First-principles data

[r2SCAN] Hf2PdPt in Amm2: mean Bader charge on hafnium atoms = 1.76 e, mean Bader charge on palladium atoms = -1.55 e, mean Bader charge on platinum atoms = -1.97 e
[r2SCAN] orthorhombic Hf2Co3Si5 in Cmc21: Hf 5d orbital occupancy per atom = 3.3, hafnium 5d band centre (filled states only, Fermi level at zero) = -3.43 eV, Co 3d orbital occupancy per atom = 8.0, cobalt 3d band centre (filled states only, Fermi level at zero) = -2.33 eV, Si 3p orbital occupancy per atom = 2.8, silicon 3p band centre (filled states only, Fermi level at zero) = -4.52 eV